Computed values

formula  symmetry  system  theory  result  expt.
orthorhombic SbZn  Pbca  -  r2SCAN + spin-orbit coupling  r²SCAN bandgap including SOC 0.16 eV  band gap = 0.5 eV (298 K)
AgO6Pd3  Cmmm  -  r²SCAN  shortest Pd–O bond length 1.97 Å; shortest Ag–O bond length 2.26 Å  -
CoFe6Ni2Pd3  P4mm  -  vdW-DF2  average DOS within approximately ±0.4 eV of the Fermi level 0.955 states/eV per atom; spin polarisation in the vicinity of the Fermi level -61.21 %; largest atomic spin magnetic moment 2.822 μB  -
Y2RuAl3  R-3m  -  r²SCAN  ⟨q_Bader⟩(Y) 1.49 e; ⟨q_Bader⟩(Ru) -2.51 e; ⟨q_Bader⟩(Al) -0.15 e  -
Ag3La4Pd  Pmm2  -  HSE  E_f -0.43 eV per atom  -
inverse spinel Ga2MgO4  Imma  -  r²SCAN  net spin moment 0.00 μB per atom  -
CLa4Sb2  I4/mmm  -  r2SCAN+rVV10  average atomic basin volume of lanthanum from Bader analysis 25.1 Å3; average atomic basin volume of carbon from Bader analysis 16.7 Å3; average atomic basin volume of antimony from Bader analysis 48.7 Å3  -
hcp Ru  P63/mmc  +3% uniaxial strain along [11-20]  HSE  frequency of the lowest Γ-point optical mode (negative values denote imaginary frequencies) 212.5 1/cm  -
FeGa12Ru3  Amm2  +3.6% biaxial strain in the (001) plane, other dimensions held  evGW0@r2SCAN  calculated bandgap 0.41 eV  -
Ba2CrO6Zr  I4/mmm  -  HSE  magnitude of the largest Cr magnetic moment within atomic spheres 1.70 μB  -
Al4Au3La2Ti  P-4m2  -  r²SCAN  K_0 94 GPa  -
LiMgN4ScW  Pc  -  r2SCAN, of the electrons alone, at long wavelengths  n_max − n_min 0.328; refractive index 2.402  -
BaPd2Zn3  Cmcm  -  r²SCAN  Ba 5p orbital occupancy per atom 6.0; Ba 5p-band center vs. E_F (occupied states) -13.98 eV; Pd 4d orbital occupancy per atom 9.6; Pd 4d-band center vs. E_F (occupied states) -3.17 eV; Zn 3d orbital occupancy per atom 10; Zn 3d-band center vs. E_F (occupied states) -7.39 eV  -
TaAu2  I4/mmm  -  r²SCAN  crystallographic density D_x 18.15 g/cc; E_compound − E_competing phases 7 meV/atom; E_coh per atom 5.03 eV per atom; total density of states (TDOS) at E_F 0.43 per eV per atom  -
Rb2SnTe6U2  C2/m  -  r2SCAN+rVV10  hole mass along the a-axis 4.2 m0  -
O2RbTm  R-3m  vanadium at the thulium position, in the growth that favours it most  r2SCAN with HSE06 band edges  ΔE_f(q = +2) with the Fermi energy at the VBM -2.66 eV; ΔE_f(q = +1) with the Fermi energy at the VBM -0.57 eV; ΔE_f(q = 0) with the Fermi energy at the VBM 2.29 eV; ΔE_f(q = -1) with the Fermi energy at the VBM 6.14 eV  -